According to DFT-PBEsol, L10 CoPt has a magnetic moment per formula unit of 2.2 μB. At the DFT-r2SCAN level, KGaSn₂O₆ [C2/m] shows a magnetic moment of 0.00 μB per formula unit. At the optPBE-vdW level, Fe6Pt4NiPd [I4/mmm] (remark: another spin order may be lower) shows a total spin moment of 19.54 μB per formula unit. At the PBE+U level, LiFe₂F₇ [C2/c] shows a net magnetic moment of 0.00 μB per formula unit. According to DFT (LDA), Ru₆GeSn [R3̄m] (remark: another spin order may be lower) has a total spin moment per formula unit of 1.14 μB. According to r2SCAN+rVV10, TlMnCrO4 [P1] (remark: the magnetic order is undecided) has a total spin moment of 2.00 μB/formula unit. At the r2SCAN+rVV10 level, Ag₂TiTe₃ [C2/m] shows a net magnetic moment of 0.00 μB/formula unit. At the r2SCAN+rVV10 level, MnIr₂ [Cmmm] (remark: other calculations of this phase find no net moment) shows a magnetic moment per formula unit of 2.74 μB.